{"formula": "Y5Ir3", "sg": "P63/mcm", "xc": "r²SCAN", "formation energy [eV/atom]": -0.78}
{"formula": "Ga3AlAs2N2", "sg": "Cmm2", "xc": "r²SCAN", "formation energy [eV/atom]": -0.34}
{"formula": "Nb2Al3", "sg": "Fdd2", "xc": "LDA", "remark": "doubtful: it includes the strain energy of another functional's geometry", "formation energy [eV/atom]": -0.31}
{"formula": "Pt6Mn5Fe", "sg": "C2/m", "xc": "MACE-MPA-0 (machine-learned potential)", "formation energy [eV/atom]": -0.25}
{"formula": "C18H10F8", "sg": "P-1", "xc": "r2SCAN+rVV10", "formation energy [eV/atom]": -0.50}
{"formula": "InGa4N4Sb", "sg": "R3m", "xc": "GGA-PBEsol", "formation energy [eV/atom]": -0.37}
{"formula": "V2OF4", "sg": "C2/c", "xc": "r2SCAN+U", "formation energy [eV/atom]": -2.98}
{"formula": "NbMoAl10", "sg": "P312", "xc": "PET-OMat-S (machine-learned potential)", "formation energy [eV/atom]": -0.23}